formula  symmetry  case  theory  remark  result
IrAg2CuAl4  P3m1  +1.5% biaxial strain in the (0001) plane, other dimensions held  DFT (r2SCAN)  -  mean distance to the nearest neighbour 2.570 Å; shortest distance from Cu to its first shell of neighbours 2.476 Å; longest distance from Cu to its first shell of neighbours 2.922 Å
MnPd7Sb2Te2  I4/mmm  -  DFT (r2SCAN)  -  magnetisation 0.21 T; spin polarisation at Fermi level 16 %
Rh3P2  P-4m2  -  hybrid DFT (HSE06)  -  formation energy -0.94 eV/atom
Cs2PtF6 (cesium hexafluoroplatinate(IV))  P-3m1  -  DFT (r2SCAN)  -  highest phonon frequency 593 cm-1; highest longitudinal phonon frequency at gamma 593 cm-1; mean phonon frequency 235 cm-1; Debye temperature of the mean phonon frequency 451 K; widest phonon gap 257 cm-1; zero point energy 43.7 meV/atom
Hf2Zr2Os2PdPtSb4  C2  -  Meep, on r²SCAN with the gap of HSE06  -  wire-grid extinction ratio at 365 nm 53.4 dB; wire-grid transmittance at 365 nm 58 %
Cu3TaTeSe2S  Cm  holes  r²SCAN with spin–orbit coupling  -  highest power factor over relaxation time (with a coefficient of at least 100 microvolt per K, 300 K) 3.7 ×10¹⁰ W/(m K² s)
ScNbO4 (scandium niobate)  C2/m  -  hybrid DFT (HSE06)  -  electronic permittivity 3.98; refractive index 1.99; birefringence 0.096; reflectance below the gap 0.110; electronic polarisability 9.78 Å³ per formula unit
Gd7Pd3  P63mc  -  DFT (r2SCAN)  -  permittivity at 633 nm (ε1) -4.5; permittivity at 633 nm (ε2) 15
BaAgBr6  R-3m  -  r²SCAN-L  doubtful: it includes the strain energy of another functional's geometry  formation energy -1.08 eV/atom
tetragonal AgAlS2(110)/tetragonal AgGaS2(110) heterostructure, fit 2  -  -  r²SCAN+rVV10 with HSE06 band edges  not checked against measurements  valence offset (film less substrate) -0.32 eV; conduction offset (film less substrate) 0.61 eV
Na2LiGaAs2  Cmce  evaluated at temperature T = 300 K  DFT (r2SCAN)  -  lattice thermal conductivity (a) 2.9 W/(m K); lattice thermal conductivity (b) 1.5 W/(m K); lattice thermal conductivity (c) 2.9 W/(m K)
TiMoCN  P31m  -  DFT (PBEsol)  -  lowest optical phonon at the zone centre (negative if imaginary) 174.1 cm⁻¹; resistivity from phonons at 300 K (in the basal plane) 121.6 μΩ cm; resistivity from phonons at 300 K (along c) 64.30 μΩ cm; electron-phonon coupling constant λ 0.858; electrons' mean free path at 300 K 2.085 nm
LaPt2SnP  P4/nmm  -  DFT (r2SCAN)  -  formation energy -1.07 eV/atom
BaSrS2O8  R-3  external pressure of 10 GPa  hybrid DFT (HSE06)  -  computed smallest direct gap 8.605 eV
HoCrTeO6  P-31c  -  r²SCAN+U  4f levels left out  energy above hull 0.0 meV/atom; density 6.69 g/cm³; net moment without 4f moments 0.00 μB per formula unit; formation energy with spin-orbit coupling -2.415 eV/atom
ScPd6Bi  P4/mmm  -  BEEF-vdW  -  computed band gap 0.00 eV
Ca2Au2Pb  P4/mbm  (110) facet, terminated by half a plane of Ca, with Au beneath  DFT (r2SCAN)  -  work function 3.06 eV
ScZrRhIr  F-43m  -  DFT (r2SCAN)  -  absorption of a small sphere in water (400 to 700 nm) 18 μm²/μm³; absorption of a small sphere in water (700 to 1350 nm) 6.5 μm²/μm³
InSb/In0.75Al0.25Sb on InSb(001)  -  -  HSE06 with spin–orbit coupling  -  electron barrier from the first layer into the second 0.255 eV; hole barrier from the first layer into the second 0.055 eV; computed first layer's gap 0.077 eV; computed second layer's gap 0.387 eV
NbV2SiC4  P3m1  -  mBEEF  -  formation energy 0.06 eV/atom
Tb3In5S12  P21/m  -  DFT (r2SCAN)  -  hydrostatic bulk modulus 63.2 GPa
SrFePdAl5  Imm2  -  DFT (r2SCAN)  -  shear modulus 48.2 GPa; Young's modulus 119 GPa; Poisson ratio 0.23; density 4.29 g/cm³; hydrostatic bulk modulus 73.2 GPa; universal anisotropy index 0.11
K2UTe3  C2/m  -  r²SCAN+rVV10  -  bulk over shear modulus 1.75; longitudinal sound speed 2.94 km/s; transverse sound speed 1.68 km/s; mean sound speed 1.86 km/s; Debye temperature 166 K; minimum lattice thermal conductivity 0.31 W/(m K)
InSbS3  Pnma  -  DFT (r2SCAN)  -  band edge's slope at 300 K (valence edge at a fixed lattice) 0.30 meV/K; band edge's zero point shift (valence edge at a fixed lattice) 69 meV; band edge's shift at 300 K (valence edge at a fixed lattice) 133 meV
orthorhombic perovskite sodium zinc fluoride  -  -  DFT (r2SCAN)  -  electron mass (along a) 0.50 m_e; electron mass (along b) 0.50 m_e; electron mass (along c) 0.51 m_e
NaSrCrF6  P21/c  -  r²SCAN+U and HSE06  -  static dielectric constant 8.1
LaPd2AsP  P4/nmm  -  DFT (r2SCAN)  -  states at the Fermi level per eV per atom of its element (La 5d) 0.31; states at the Fermi level per eV per atom of its element (La 4f) 0.080; states at the Fermi level per eV per atom of its element (Pd 4d) 0.25; states at the Fermi level per eV per atom of its element (As 4s) 0.029; states at the Fermi level per eV per atom of its element (As 4p) 0.24; states at the Fermi level per eV per atom of its element (P 3p) 0.36
SrCaSn2O6  R3  -  DFT (r2SCAN)  -  volume 14.0 Å³/atom
CsHSO4 (cesium hydrogen sulfate)  P21/c  -  DFT (r2SCAN)  -  hole mass (at 7° from c) 20 m_e; hole mass (along b) 24 m_e
SmNiB4  I4/mmm  -  DFT (r2SCAN)  -  volume 10.3 Å³/atom
LiRhPtGa  F-43m  -  DFT (r2SCAN)  -  states at the Fermi level per eV per atom of its element (Rh 4d) 0.51; states at the Fermi level per eV per atom of its element (Pt 5d) 0.22; states at the Fermi level per eV per atom of its element (Ga 4s) 0.041; states at the Fermi level per eV per atom of its element (Ga 4p) 0.18
Bi15Po2O16Cl15  P4mm  (001) facet  r²SCAN+rVV10  may be polar  surface energy 0.25 J/m2